We ran r²SCAN+rVV10 on orthorhombic InSe [Pmmn] and found that its visible light transmittance of a 10 nm film is 41 %, its spectral width of the indefinite-permittivity range is 0.66 eV and its average interband ε₂ between 800 and 2500 nm is 0.70.
We ran r²SCAN+rVV10 on ScTeSe [Cmcm] and found that its visible light transmittance of a 10 nm film is 44 %, its spectral width of the indefinite-permittivity range is 0.83 eV and its average interband ε₂ between 800 and 2500 nm is 1.9.
When BaSr2CaCu [P4/mmm] is calculated with DFT (r2SCAN), the visible light transmittance of a 10 nm film is 52 %, the spectral width of the indefinite-permittivity range is 0.00 eV and the average interband ε₂ between 800 and 2500 nm is 28.
We ran r²SCAN+rVV10 on monoclinic AuRhSr6 [C2/m] and found that its visible light transmittance of a 10 nm film is 52 %, its spectral width of the indefinite-permittivity range is 0.00 eV and its average interband ε₂ between 800 and 2500 nm is 29.
When Cu6Zn5Al [Cmmm] is calculated with DFT (r2SCAN), the visible light transmittance of a 10 nm film is 57 %, the spectral width of the indefinite-permittivity range is 0.00 eV and the average interband ε₂ between 800 and 2500 nm is 4.8.
We ran DFT (r2SCAN) on rhombohedral ZrNaS2 [R-3m] and found that its visible light transmittance of a 10 nm film is 91 %, its spectral width of the indefinite-permittivity range is 1.19 eV and its average interband ε₂ between 800 and 2500 nm is 0.22.
We ran DFT (r2SCAN) on trigonal Sc2LaS3 [P-3m1] and found that its visible light transmittance of a 10 nm film is 79 %, its spectral width of the indefinite-permittivity range is 0.00 eV and its average interband ε₂ between 800 and 2500 nm is 9.9.
When trigonal Au2CaSrGe2 [P-3m1] is calculated with DFT (r2SCAN), the visible light transmittance of a 10 nm film is 34 %, the spectral width of the indefinite-permittivity range is 0.00 eV and the average interband ε₂ between 800 and 2500 nm is 17.
We ran DFT (r2SCAN) on orthorhombic Sc4BaO6 [Cmcm] and found that its visible light transmittance of a 10 nm film is 85 %, its spectral width of the indefinite-permittivity range is 0.22 eV and its average interband ε₂ between 800 and 2500 nm is 8.9.
We ran DFT (r2SCAN) on Ca4Y3S8 [C2/m] and found that its visible light transmittance of a 10 nm film is 93 %, its spectral width of the indefinite-permittivity range is 0.34 eV and its average interband ε₂ between 800 and 2500 nm is 0.08.
We ran r²SCAN+rVV10 on orthorhombic La4C2Cl5 [Immm] and found that its visible light transmittance of a 10 nm film is 55 %, its spectral width of the indefinite-permittivity range is 0.71 eV and its average interband ε₂ between 800 and 2500 nm is 2.2.
We ran DFT (r2SCAN) on hexagonal RuB [P63/mmc] and found that its visible light transmittance of a 10 nm film is 26 %, its spectral width of the indefinite-permittivity range is 0.69 eV and its average interband ε₂ between 800 and 2500 nm is 1.6.
When CaYS2 [P4/mmm] is calculated with DFT (r2SCAN), the visible light transmittance of a 10 nm film is 90 %, the spectral width of the indefinite-permittivity range is 0.00 eV and the average interband ε₂ between 800 and 2500 nm is 0.24.
When tetragonal HfBiBa2O6 [I4/m] is calculated with DFT (r2SCAN), the visible light transmittance of a 10 nm film is 73 %, the spectral width of the indefinite-permittivity range is 0.02 eV and the average interband ε₂ between 800 and 2500 nm is 0.00.
When tetragonal GaIr2Sr2Si [P4mm] is calculated with DFT (r2SCAN), the visible light transmittance of a 10 nm film is 37 %, the spectral width of the indefinite-permittivity range is 0.00 eV and the average interband ε₂ between 800 and 2500 nm is 15.
We ran DFT (r2SCAN) on Li2Mg3Au2Cd [P-4m2] and found that its visible light transmittance of a 10 nm film is 62 %, its spectral width of the indefinite-permittivity range is 0.00 eV and its average interband ε₂ between 800 and 2500 nm is 24.
When trigonal TaCu2F8 [P-3m1] is calculated with r²SCAN+U, the visible light transmittance of a 10 nm film is 97 %, the spectral width of the indefinite-permittivity range is 1.03 eV and the average interband ε₂ between 800 and 2500 nm is 0.00.
We ran r²SCAN+rVV10 on orthorhombic PtNa2Br5 [Cmcm] and found that its visible light transmittance of a 10 nm film is 87 %, its spectral width of the indefinite-permittivity range is 2.00 eV and its average interband ε₂ between 800 and 2500 nm is 0.16.